Computed values

Task: estimate the PET-MAD-S 1.6 (machine-learned potential) result for cubic YSn3.
Answer: unit cell volume (Z = 1) 103.8 Å³ and volume per atom 25.94 Å³

Q: What does DFT-r2SCAN give for yttrium scandium nitride (Y5ScN6) (space group C2/m, monoclinic)?
A: The volume of the unit cell is 339.2 Å³ and the number of atoms in the cell is 24.

Q: What does DFT-r2SCAN give for famatinite-type InGa3N4?
A: The unit cell volume is 197.8 Å³ and the number of formula units Z is 2.

Task: estimate the DFT-PBEsol result for cubic perovskite SrIrO3 (space group Pm-3m).
Answer: volume of the conventional unit cell (5 atoms) 61.76 Å³

Task: estimate the PET-MAD-S 1.6 (machine-learned potential) result for Sr4H7F (space group P-43m, cubic).
Answer: volume of the conventional unit cell 197.1 Å³ and number of formula units Z 1

Task: estimate the PET-OMAD-S (machine-learned potential) result for tantalum niobium silicide (Ta2NbSi2) (space group P4/mbm, tetragonal).
Answer: volume of the conventional unit cell 155.0 Å³ and number of atoms in the cell 10

Task: estimate the DFT-r2SCAN result for InGeSe (space group R-3m, rhombohedral).
Answer: unit cell volume (hexagonal axes) 507.4 Å³ and number of formula units Z 6

Q: What does DFT-PBEsol give for SnGeSi2O8 (space group Cmmm, orthorhombic)?
A: The unit cell volume is 222.4 Å³, the number of formula units Z is 2 and the volume per atom is 9.266 Å³.

Task: estimate the DFT-r2SCAN result for lanthanum magnesium platinum phosphide (LaMgPt2P2) (space group P-3m1, trigonal).
Answer: unit cell volume (6 atoms) 113.1 Å³

Task: estimate the PET-OMAD-S (machine-learned potential) result for face-centered cubic Zr.
Answer: volume of the unit cell 88.84 Å³, number of atoms in the cell 4 and volume per atom 22.21 Å³

Q: What does DFT-PBEsol give for Dy2MgS4 (space group Cmc21)?
A: The unit cell volume (Z = 4) is 587.4 Å³.

Task: estimate the MS2 result for Ge.
Answer: volume of the conventional unit cell (8 atoms) 180.5 Å³